Computed values

When K3WO3(PO4) (C2/m) is calculated with r2SCAN meta-GGA, the unit cell volume (48 atoms) is 743.0 Å³. We ran r²SCAN+rVV10 on ZrV2S5Se (Cm) and found that its unit cell volume is 361.3 Å³, its number of formula units Z is 2 and its volume per atom is 20.07 Å³. When CsTlPdF6 (F-43m) is calculated with HSE06 hybrid DFT, the unit cell volume (36 atoms) is 666.4 Å³ and the volume per atom is 18.51 Å³. When Na2CdSTe (P3m1) is calculated with HSE06 hybrid DFT, the unit cell volume is 132.9 Å³, the number of formula units Z is 1 and the volume per atom is 26.57 Å³. When β-lead(IV) oxide (P4_2/mnm) is calculated with DFT (PBEsol), the unit cell volume (6 atoms) is 85.35 Å³. We ran r2SCAN meta-GGA on V3Ru5 (Pbam) and found that its unit cell volume (16 atoms) is 215.2 Å³. When InN (P42/mnm) is calculated with r2SCAN meta-GGA, the unit cell volume is 130.8 Å³, the number of formula units Z is 4 and the volume per atom is 16.35 Å³. We ran MS-B86bl on Ag4Au4Sn (Imm2) and found that its unit cell volume is 318.3 Å³, its number of formula units Z is 2 and its volume per atom is 17.68 Å³. When PdO2 (I41/amd) is calculated with DFT (PBE), the unit cell volume (12 atoms) is 154.7 Å³. When BaCa4Pt2In (I4/mcm) is calculated with r2SCAN meta-GGA, the unit cell volume (Z = 4) is 944.3 Å³. When hcp iridium is calculated with vdW-DF-C09, the unit cell volume (2 atoms) is 28.53 Å³. We ran r²SCAN+D3(BJ) on HfZrSe6 (Pm) and found that its unit cell volume is 189.7 Å³, its number of formula units Z is 1 and its volume per atom is 23.71 Å³. We ran PBEsol+U on ScLiO2 (R-3m) and found that its unit cell volume (hexagonal axes, 12 atoms) is 149.3 Å³ and its volume per atom is 12.45 Å³. When cubic lithium iodide is calculated with DFT (PBEsol), the unit cell volume (Z = 4) is 207.0 Å³. When Hg7InS6Cl5 (P-1) is calculated with optB88-vdW, the unit cell volume is 991.8 Å³, the number of formula units Z is 2 and the volume per atom is 26.10 Å³. We ran SevenNet-0 (machine-learned potential) on MoPt2 (C2/m) and found that its unit cell volume is 92.97 Å³ and its number of formula units Z is 2.